Computed values

formula, space group, functional, result
cubic Laves phase Rh₂Y, -, DFT-LDA, unit-cell volume (24 atoms) 402.2 Å³
BiBaTlBr₆, "P-31c, no. 163", r2SCAN+rVV10, unit-cell volume (Z = 2) 710.3 Å³
TlGeF₂Br, "P2₁/m, no. 11", DFT-LDA, unit-cell volume 216.0 Å³; number of atoms in the cell 10; volume per atom 21.60 Å³
Ru₂SrSiAs, "I4mm, no. 107", r2SCAN meta-GGA, unit-cell volume (Z = 2) 187.1 Å³
Ta₄C₃N, "Fmm2, no. 42", DFT (PBE), unit-cell volume 362.4 Å³; number of formula units Z 4; volume per atom 11.33 Å³
Cd₄MgAgLa, "P4/mmm, no. 123", DFT (PBEsol), unit-cell volume 169.6 Å³; number of atoms in the cell 7
Zn₂AgAu₂Ba, "P-3m1, no. 164", r2SCAN meta-GGA, unit-cell volume 132.5 Å³; number of atoms in the cell 6; volume per atom 22.09 Å³
BaV2O6, C222, N12, unit-cell volume (54 atoms) 848.3 Å³; volume per atom 15.71 Å³
CoB2O3F2, R32, r2SCAN+U+rVV10, unit-cell volume (hexagonal axes) 226.3 Å³; number of formula units Z 3; volume per atom 9.430 Å³
PtSi2, Fm-3m, HSE06 hybrid DFT, unit-cell volume (Z = 4) 190.1 Å³
C₃NI, "P2₁/m, no. 11", r2SCAN+D4, unit-cell volume (10 atoms) 212.9 Å³
zirconium(I) bromide, "P3m1, no. 156", r2SCAN+rVV10, unit-cell volume (8 atoms) 198.0 Å³